First-principles data

According to PET-OMat-S (machine-learned potential), ordered ZnSe0.5Te0.5 (R3m, No. 160) (R3m-type order, 50% pairs of dissimilar atoms) has an E − E(R3m order, 25% unlike pairs) of 1.364 meV/atom.